LiPS$_{2}$ [Cc]
functional: time-dependent LDA
position of the main maximum of −Im(1/ε) in TD-DFT: 19.2 eV

ZrBeB$_{4}$ [Cmmm]
functional: time-dependent LDA
position of the main maximum of −Im(1/ε) in TD-DFT: 22.4 eV

C15 TaBe$_{2}$
functional: time-dependent LDA
position of the main maximum of −Im(1/ε) in TD-DFT: 21.0 eV

Os2B [P63/mmc]
functional: time-dependent LDA
position of the main maximum of −Im(1/ε) in TD-DFT: 30.7 eV

Li$_{2}$S [P4$_{2}$/mnm]
functional: time-dependent LDA
position of the main maximum of −Im(1/ε) in TD-DFT: 15.1 eV

Cs$_{2}$CrCl$_{6}$ [I4/mmm]
functional: time-dependent LDA
position of the main maximum of −Im(1/ε) in TD-DFT: 22.9 eV